Simulation summary

Formula  Symmetry  Functional  Result
La₂C₂Te  No. 15  r2SCAN+rVV10  unit-cell volume (20 atoms) 473.6 Å³
Cs₂SrSn₂Se₄  No. 12  PBEsol  cell volume V (18 atoms) 609.9 Å³; volume per atom 33.89 Å³